Task: estimate the DFT-PBEsol result for HfTiCN (space group R3m) (lattice parameters set to VTiCN values).
Answer: ab-plane ρ × λ 8.688 10⁻¹⁶ Ω m² and ρλ along the c-axis 8.056 10⁻¹⁶ Ω m²

Task: estimate the DFT-PBEsol result for ScGa2 (space group P6/mmm).
Answer: ab-plane ρ × λ 16.80 10⁻¹⁶ Ω m² and ρλ along the c-axis 10.81 10⁻¹⁶ Ω m²

Q: What does DFT (r2SCAN) give for SbCu (space group P63/mmc)?
A: The ab-plane ρ × λ is 9.018 10⁻¹⁶ Ω m² and the ρλ along the c-axis is 7.742 10⁻¹⁶ Ω m².

Q: What does DFT (r2SCAN) give for Au2AgSn (space group I-4m2)?
A: The ab-plane ρ × λ is 11.76 10⁻¹⁶ Ω m² and the ρλ along the c-axis is 19.38 10⁻¹⁶ Ω m².

Q: What does DFT (r2SCAN) give for HfAgZn (space group P-6m2)?
A: The ab-plane ρ × λ is 21.14 10⁻¹⁶ Ω m² and the ρλ along the c-axis is 5.820 10⁻¹⁶ Ω m².

Task: estimate the DFT (r2SCAN) result for HfMo3 (space group P4/mmm).
Answer: ab-plane ρ × λ 6.808 10⁻¹⁶ Ω m² and ρλ along the c-axis 7.054 10⁻¹⁶ Ω m²

Q: What does DFT (r2SCAN) give for In (space group I4/mmm) (-2% uniaxial strain along [001])?
A: The ab-plane ρ × λ is 7.117 10⁻¹⁶ Ω m² and the ρλ along the c-axis is 6.816 10⁻¹⁶ Ω m².